crystal  space group  theory  Fermi-level density of states [per eV per atom]
Zn10Au4Ag  #166  DFT-r2SCAN  0.30
MgPd14Cu  Amm2  DFT-r2SCAN  1.04
Y2CoGe3  Pmm2  DFT-r2SCAN  0.34
ZnNiSm  #189  DFT-r2SCAN  0.67
AuNdGe  #186  DFT-r2SCAN  0.26
Ni8Sc3Y  #156  DFT-r2SCAN  0.69
Co6Cu2Sr7BaO24  #38  r²SCAN+U  0.35
InAg2Sr2  #127  DFT-r2SCAN  0.55
V2CSe  #194  DFT-r2SCAN  0.65
Mn4WTa5  #123  DFT-r2SCAN  0.51
Ga6V5Nb  #10  DFT-r2SCAN  0.51
Ga2Pd6B  #225  DFT-r2SCAN  0.40